* Zn on Ga2AsSb(110): r2SCAN with HSE06 band edges (remark: this method failed a lab check: a barrier's change between two contacts on one III–V crystal; this method failed a lab check: a barrier's change between two nitrides or other such compounds on Si or Ge) Schottky barrier Φ$_{n}$ 0.128 eV, Schottky barrier Φ$_{p}$ 0.283 eV
* film of PdGa on O-terminated diamond(001): r2SCAN with HSE06 band edges (remark: this method failed its lab check) Schottky barrier Φ$_{n}$ 3.77 eV, Schottky barrier Φ$_{p}$ 1.53 eV
* KO(111) covered by LiPd(0001), fit 2: r2SCAN+rVV10 with HSE06 band edges (remark: this method failed a lab check: a barrier's change between two metals on one substrate) Schottky barrier Φ$_{n}$ 3.32 eV, Schottky barrier Φ$_{p}$ 0.915 eV
* Fd-3m LaNi2(100) on P63mc ZnO(10-10): r2SCAN+rVV10 with HSE06 band edges (remark: this method failed a lab check: a barrier's change between two metals on one substrate) Schottky barrier Φ$_{n}$ -0.184 eV, Schottky barrier Φ$_{p}$ 2.71 eV
* cubic HfO$_{2}$(110) covered by Mo$_{5}$Si$_{3}$(110): r2SCAN+rVV10 with HSE06 band edges (remark: this method failed a lab check: a barrier's change between two metals on one substrate) Schottky barrier Φ$_{n}$ 1.79 eV, Schottky barrier Φ$_{p}$ 3.64 eV
* a-Zn$_{0.8}$Si$_{0.2}$O$_{1.2}$ on top of 4H-SiC: r2SCAN with hybrid band edges (remark: a learned potential made the glass; this method failed a lab check: barrier for electrons) conduction band step from 4H-SiC to Zn$_{0.8}$Si$_{0.2}$O$_{1.2}$ -0.942 eV
* P6/mmm MgB2(0001) on Fm-3m SrO(100): r2SCAN+rVV10 with HSE06 band edges (remark: this method failed a lab check: a barrier's change between two metals on one substrate) Schottky barrier Φ$_{n}$ 2.50 eV, Schottky barrier Φ$_{p}$ 2.27 eV
* CuAlTe$_{2}$(110) covered by TiAl(110): r2SCAN+rVV10 with HSE06 band edges (remark: this method failed a lab check: a barrier's change between two metals on one substrate) Schottky barrier Φ$_{n}$ 1.18 eV, Schottky barrier Φ$_{p}$ 0.930 eV
* film of Pt$_{3}$Pb on Si(111): r2SCAN with HSE06 band edges (remark: this method failed its lab check) Schottky barrier Φ$_{n}$ 0.68 eV, Schottky barrier Φ$_{p}$ 0.44 eV
* film of PtGa$_{2}$ on diamond(111): r2SCAN with HSE06 band edges (remark: this method failed its lab check) Schottky barrier Φ$_{n}$ 4.39 eV, Schottky barrier Φ$_{p}$ 0.91 eV
* VN(100)–ZrS$_{3}$ monolayer interface: r2SCAN+rVV10 with HSE06 band edges (remark: this method failed a lab check: a barrier's change between two contacts, against spectra) Schottky barrier Φ$_{n}$ 0.0157 eV, Schottky barrier Φ$_{p}$ 2.01 eV
* Fm-3m Ag(100) on P-1 HfZrO4(110) [baddeleyite (110)], fit 2: r2SCAN+rVV10 with HSE06 band edges (remark: this method failed a lab check: a barrier's change between two metals on one substrate) Schottky barrier Φ$_{n}$ 1.97 eV, Schottky barrier Φ$_{p}$ 3.40 eV
* monolayer phosphorene on Mo(111): r2SCAN+rVV10 with HSE06 band edges (remark: the sheet didn't stay whole; this method failed a lab check: a barrier's change between two contacts, against spectra) Schottky barrier Φ$_{n}$ 0.802 eV, Schottky barrier Φ$_{p}$ 0.715 eV
* TaSi2 on AlGaSb2(110): r2SCAN with HSE06 band edges (remark: this method failed a lab check: a barrier's change between two contacts on one III–V crystal; this method failed a lab check: a barrier's change between two nitrides or other such compounds on Si or Ge) Schottky barrier Φ$_{n}$ 0.36 eV, Schottky barrier Φ$_{p}$ 0.49 eV
* monolayer antimonene on TaS2: r2SCAN+rVV10 with HSE06 band edges (remark: this method failed a lab check: a barrier's change between two contacts, against spectra) Schottky barrier Φ$_{n}$ 1.644 eV, Schottky barrier Φ$_{p}$ -0.175 eV
* Au(001) on top of SnO$_{2}$(101) (rutile structure): r2SCAN+rVV10 with HSE06 band edges Schottky barrier Φ$_{n}$ 0.14 eV [expt.: Au on SnO2: Schottky barrier for electrons 0.98 eV (298 K, photoresponse)]